Simulation summary

| formula | method | remark | specific mass [g cm⁻³] |
|---|---|---|---|
| amorphous IWO (In:W = 83:17) | r2SCAN+rVV10 | a learned potential made the glass | 7.02 |